BSE on r2SCAN run on Li(NH3)Cl (space group Cmc21) finished: X-ray linear dichroism (XLD) at the lithium K edge = 7.05 Mb, BSE core-exciton binding energy of the first Li K-edge peak = 0.8 eV
BSE on r2SCAN run on LiHF2 (lithium bifluoride) (space group No. 166) finished: X-ray linear dichroism (XLD) at the lithium K edge = 9.55 Mb, BSE core-exciton binding energy of the first Li K-edge peak = 1.2 eV